When Ca2LaY5Te8 [P4/mmm] is calculated with r2SCAN+rVV10, the unit cell volume is 481.3 Å³ and the number of formula units Z is 1.

We ran r2SCAN on AlZnCoBa [R3m, No. 160] and found that its cell volume (hexagonal axes, Z = 3) is 273.4 Å³.

We ran r2SCAN+U on Ti2SiO5 [I41/amd, No. 141] and found that its unit cell volume (32 atoms) is 376.0 Å³.

We ran MACE-MPA-0 (machine-learned potential) on SnNb3O6 [P6322, No. 182] and found that its unit-cell volume (Z = 2) is 291.9 Å³.

We ran SevenNet-0+D3(BJ) (machine-learned potential) on Rb2AsOF5 [I4mm] and found that its unit cell volume (18 atoms) is 316.1 Å³ and its volume per atom is 17.56 Å³.

When SrCsCl3 [P4/mbm, No. 127] is calculated with HSE06, the volume of the conventional unit cell (Z = 2) is 360.7 Å³.

When ordered Cd0.8Hg0.2Te [R3m, No. 160] is calculated with PW91, the volume of the conventional unit cell (hexagonal axes, 30 atoms) is 1091 Å³.

We ran r2SCAN on CuHf2Sb3 [P-4m2, No. 115] and found that its cell volume (6 atoms) is 130.3 Å³.

When BaB2O3F2 [P63cm, No. 185] is calculated with r2SCAN, the volume of the conventional unit cell (16 atoms) is 174.1 Å³.

We ran r2SCAN on RhAsS [Pca21, No. 29] and found that its conventional cell volume (12 atoms) is 196.0 Å³.

When Mg2HfZrO6 [P4/mmm] is calculated with PBEsol, the unit-cell volume is 133.3 Å³ and the number of formula units Z is 1.

When Fe5As [C2/m] is calculated with r2SCAN, the volume of the unit cell is 147.8 Å³ and the number of formula units Z is 2.

We ran r2SCAN+rVV10 on Th2CsAs2P [P-3m1, No. 164] and found that its unit-cell volume (Z = 1) is 191.6 Å³.

When HfSiO4 [P-4m2] is calculated with AM05, the unit cell volume is 59.43 Å³ and the number of formula units Z is 1.

We ran MACE-MPA-0+D3(BJ) (machine-learned potential) on Pb3Cd2BaS6 [C2/m, No. 12] and found that its unit cell volume (24 atoms) is 598.1 Å³.

When V6BiLuLa4O24 [I-4m2, No. 119] is calculated with r2SCAN, the unit-cell volume is 1056 Å³ and the number of formula units Z is 2.

When HfCdN2 [R-3m, No. 166] is calculated with r2SCAN, the conventional cell volume (hexagonal axes, 12 atoms) is 152.1 Å³ and the volume per atom is 12.67 Å³.

We ran r2SCAN+rVV10 on In3Sb2As [I-4m2, No. 119] and found that its conventional cell volume is 389.0 Å³ and its number of formula units Z is 2.

When NaCl-type HgTe is calculated with r2SCAN, the unit cell volume is 226.7 Å³, the number of atoms in the cell is 8 and the volume per atom is 28.34 Å³.

We ran revPBE on TiZrHf2O8 [P-42m, No. 111] and found that its volume of the conventional unit cell is 134.3 Å³, its number of formula units Z is 1 and its volume per atom is 11.19 Å³.

We ran r2SCAN on Au7Zn2Ga2 [C2/m] and found that its unit-cell volume (Z = 2) is 392.7 Å³.

When CsSnS3 [P-1] is calculated with r2SCAN+rVV10, the conventional cell volume (10 atoms) is 301.6 Å³.

When SnMoHf [I4mm, No. 107] is calculated with r2SCAN+SOC, the conventional cell volume is 115.0 Å³, the number of atoms in the cell is 6 and the volume per atom is 19.17 Å³.

We ran PBEsol on Hf3Mn3GaSb2 [P-62m] and found that its cell volume (Z = 1) is 163.8 Å³.

We ran PBEsol on ULi3O4 [I4/mmm, No. 139] and found that its unit cell volume (16 atoms) is 165.3 Å³ and its volume per atom is 10.33 Å³.

When Zr3MoAu2 [P4/mmm] is calculated with r2SCAN, the conventional cell volume (Z = 1) is 116.8 Å³.

When NbNiAs2 [Pnma] is calculated with r2SCAN+rVV10, the unit-cell volume is 244.8 Å³, the number of formula units Z is 4 and the volume per atom is 15.30 Å³.

When Al3GaO6 [R3, No. 146] is calculated with SevenNet-0 (machine-learned potential), the unit cell volume (hexagonal axes) is 271.9 Å³ and the number of formula units Z is 3.

When Ir2Nb [I41/amd, No. 141] is calculated with r2SCAN, the unit cell volume is 365.8 Å³, the number of formula units Z is 8 and the volume per atom is 15.24 Å³.

When Ni2B [Cmce, No. 64] is calculated with r2SCAN, the volume of the conventional unit cell is 215.0 Å³ and the number of formula units Z is 8.

We ran PBE on vacancy-ordered double perovskite TiCs2Cl6 and found that its cell volume V (36 atoms) is 1181 Å³.

We ran PBEsol on Ni9PdFeMn [Amm2, No. 38] and found that its conventional cell volume is 263.8 Å³ and its number of atoms in the cell is 24.